DFT results

Calculations on CaMgSn intermetallic (Pnma) with r2SCAN meta-GGA yield a visible light transmission (VLT) at 10 nm film thickness of 12 %, a negative of the ratio of the real to the imaginary part of the permittivity at 633 nm of 0.00, a R at 633 nm of 54 %, a reflectance difference between polarizations at 633 nm of 5 points, a mean imaginary relative permittivity ε″ due to interband transitions in the 800–2500 nm range of 3.3 and a volume-normalized absorption cross-section of a small spherical particle in water, averaged over λ = 700–1350 nm of 1.02 μm² per μm³.